Calculated properties

| formula | space group | theory | result |
|---|---|---|---|
| YbMoO4Cl | P-1 | DFT (r2SCAN) | second-order elastic constant C11 99.2 GPa; second-order elastic constant C12 68.9 GPa; second-order elastic constant C13 36.6 GPa; second-order elastic constant C22 133 GPa; second-order elastic constant C23 42.7 GPa; second-order elastic constant C33 98.2 GPa |
| Mn3Pt12Ag | P4/mmm | DFT (r2SCAN) | Fermi-level density of states 0.78 per eV per atom |